[DFT-r2SCAN] Ca2Pt4AuGe3 (P-4m2): Ca-site V_zz = 1.60 ×10²¹ V/m², Ca quadrupolar asymmetry parameter η_Q = 0.05, magnitude of the Ca quadrupole coupling constant = 1.58 MHz, max. NQR freq. (Ca) = 0.338 MHz
[DFT-r2SCAN] Y4Ti2Nb2O15 (Imm2): Ti-site V_zz = 3.39 ×10²¹ V/m², Ti quadrupolar asymmetry parameter η_Q = 0.66, magnitude of the Ti quadrupole coupling constant = 20.2 MHz, max. NQR freq. (Ti) = 4.14 MHz, Nb-site V_zz = 4.78 ×10²¹ V/m², Nb quadrupolar asymmetry parameter η_Q = 0.90
[DFT-r2SCAN] CsGdP4O12 (P21/c): Cs-site V_zz = -6.65 ×10²¹ V/m², Cs quadrupolar asymmetry parameter η_Q = 0.27, magnitude of the Cs quadrupole coupling constant = 0.552 MHz, max. NQR freq. (Cs) = 0.117 MHz, Gd-site V_zz = 11.9 ×10²¹ V/m², Gd quadrupolar asymmetry parameter η_Q = 0.76
[DFT-r2SCAN] CoNi2Zn (Pmmm): Co-site V_zz = 3.98 ×10²¹ V/m², Co quadrupolar asymmetry parameter η_Q = 0.18, magnitude of the Co quadrupole coupling constant = 40.5 MHz, max. NQR freq. (Co) = 8.64 MHz, Ni-site V_zz = 2.12 ×10²¹ V/m², Ni quadrupolar asymmetry parameter η_Q = 0.70
[DFT-r2SCAN] CaAg2F8 (I422): F-site V_zz = 20.8 ×10²¹ V/m², F quadrupolar asymmetry parameter η_Q = 0.07
[r2SCAN+U+rVV10] Cs4Mn3InCl12 (Im-3m): Cs-site V_zz = 1.62 ×10²¹ V/m², Cs quadrupolar asymmetry parameter η_Q = 0.00, magnitude of the Cs quadrupole coupling constant = 0.135 MHz, max. NQR freq. (Cs) = 0.029 MHz, Mn-site V_zz = -1.97 ×10²¹ V/m², Mn quadrupolar asymmetry parameter η_Q = 0.00
[r2SCAN+rVV10] La(NO3)3 (P2_1/c): La-site V_zz = -5.14 ×10²¹ V/m², La quadrupolar asymmetry parameter η_Q = 0.88, magnitude of the La quadrupole coupling constant = 25.6 MHz, max. NQR freq. (La) = 5.02 MHz
[DFT-r2SCAN] Ca5Rh2Au (I4/mcm): Rh-site V_zz = -3.08 ×10²¹ V/m², Rh quadrupolar asymmetry parameter η_Q = 0.06
[r2SCAN+U] Sr3Fe2IrO9 (P-3m1): Fe-site V_zz = 1.65 ×10²¹ V/m², Fe quadrupolar asymmetry parameter η_Q = 0.00
[DFT-r2SCAN] Y3Mg2Ir3Zn (Amm2): Mg-site V_zz = -0.86 ×10²¹ V/m², Mg quadrupolar asymmetry parameter η_Q = 0.44, magnitude of the Mg quadrupole coupling constant = 4.14 MHz, max. NQR freq. (Mg) = 1.20 MHz, Zn-site V_zz = 2.44 ×10²¹ V/m², Zn quadrupolar asymmetry parameter η_Q = 0.67
[r2SCAN+rVV10] C11H14BrKN4O2Pt (C2/m): K-site V_zz = 1.24 ×10²¹ V/m², K quadrupolar asymmetry parameter η_Q = 0.13, magnitude of the K quadrupole coupling constant = 1.81 MHz, max. NQR freq. (K) = 0.905 MHz, O-site V_zz = 15.6 ×10²¹ V/m², O quadrupolar asymmetry parameter η_Q = 0.60
[DFT-r2SCAN] HfTiGe4 (Amm2): Hf-site V_zz = 4.57 ×10²¹ V/m², Hf quadrupolar asymmetry parameter η_Q = 0.74, magnitude of the Hf quadrupole coupling constant = 372 MHz, max. NQR freq. (Hf) = 75.1 MHz, Ti-site V_zz = 0.47 ×10²¹ V/m², Ti quadrupolar asymmetry parameter η_Q = 0.68
[r2SCAN+rVV10] Cs2CaPaSe4 (P2/m): Ca-site V_zz = 0.98 ×10²¹ V/m², Ca quadrupolar asymmetry parameter η_Q = 0.06, magnitude of the Ca quadrupole coupling constant = 0.964 MHz, max. NQR freq. (Ca) = 0.207 MHz
[DFT-r2SCAN] Ti4NbN4 (I4/m): Ti-site V_zz = -0.69 ×10²¹ V/m², Ti quadrupolar asymmetry parameter η_Q = 0.17, magnitude of the Ti quadrupole coupling constant = 4.10 MHz, max. NQR freq. (Ti) = 0.875 MHz, Nb-site V_zz = 7.02 ×10²¹ V/m², Nb quadrupolar asymmetry parameter η_Q = 0.00
[DFT-r2SCAN] KAgAlF6 (C2): Al-site V_zz = 1.05 ×10²¹ V/m², Al quadrupolar asymmetry parameter η_Q = 0.42, magnitude of the Al quadrupole coupling constant = 3.73 MHz, max. NQR freq. (Al) = 1.08 MHz
[r2SCAN+rVV10] Rb3SbS3 (P2_13): Sb-site V_zz = -26.5 ×10²¹ V/m², Sb quadrupolar asymmetry parameter η_Q = 0.00, magnitude of the Sb quadrupole coupling constant = 348 MHz, max. NQR freq. (Sb) = 105 MHz, S-site V_zz = 14.6 ×10²¹ V/m², S quadrupolar asymmetry parameter η_Q = 0.11
[r2SCAN+rVV10] Ra2PoF2 (I4/mmm): Ra-site V_zz = 12.6 ×10²¹ V/m², Ra quadrupolar asymmetry parameter η_Q = 0.00, Po-site V_zz = 8.94 ×10²¹ V/m², Po quadrupolar asymmetry parameter η_Q = 0.00, F-site V_zz = 0.014 ×10²¹ V/m², F quadrupolar asymmetry parameter η_Q = 0.00
[DFT-r2SCAN] Mg2AuBi (P4/mmm): Mg-site V_zz = 0.66 ×10²¹ V/m², Mg quadrupolar asymmetry parameter η_Q = 0.00, magnitude of the Mg quadrupole coupling constant = 3.17 MHz, max. NQR freq. (Mg) = 0.952 MHz, Bi-site V_zz = -22.0 ×10²¹ V/m², Bi quadrupolar asymmetry parameter η_Q = 0.00
[DFT-r2SCAN] ZnInAl (P2_1/m): Zn-site V_zz = -3.55 ×10²¹ V/m², Zn quadrupolar asymmetry parameter η_Q = 0.52, magnitude of the Zn quadrupole coupling constant = 10.5 MHz, max. NQR freq. (Zn) = 3.00 MHz, In-site V_zz = 6.23 ×10²¹ V/m², In quadrupolar asymmetry parameter η_Q = 0.82
[DFT-r2SCAN] YMgSn2 (I-42m): Mg-site V_zz = 0.77 ×10²¹ V/m², Mg quadrupolar asymmetry parameter η_Q = 0.23, magnitude of the Mg quadrupole coupling constant = 3.71 MHz, max. NQR freq. (Mg) = 1.10 MHz
[r2SCAN+rVV10] NaAg2ICl8 (P2/m): Na-site V_zz = 1.70 ×10²¹ V/m², Na quadrupolar asymmetry parameter η_Q = 0.04, magnitude of the Na quadrupole coupling constant = 4.27 MHz, max. NQR freq. (Na) = 2.13 MHz, Ag-site V_zz = -5.98 ×10²¹ V/m², Ag quadrupolar asymmetry parameter η_Q = 0.57
[r2SCAN+rVV10] K2Zn2SbAs (P-6m2): K-site V_zz = -0.89 ×10²¹ V/m², K quadrupolar asymmetry parameter η_Q = 0.00, magnitude of the K quadrupole coupling constant = 1.30 MHz, max. NQR freq. (K) = 0.651 MHz, Sb-site V_zz = -4.07 ×10²¹ V/m², Sb quadrupolar asymmetry parameter η_Q = 0.00
[DFT-r2SCAN] La2Pt6BSb (Cm): B-site V_zz = 0.92 ×10²¹ V/m², B quadrupolar asymmetry parameter η_Q = 0.76, magnitude of the B quadrupole coupling constant = 0.902 MHz, max. NQR freq. (B) = 0.492 MHz, Sb-site V_zz = -3.74 ×10²¹ V/m², Sb quadrupolar asymmetry parameter η_Q = 0.18
[r2SCAN+rVV10] Pu3TeCl7 (P3m1): Te-site V_zz = 4.51 ×10²¹ V/m², Te quadrupolar asymmetry parameter η_Q = 0.00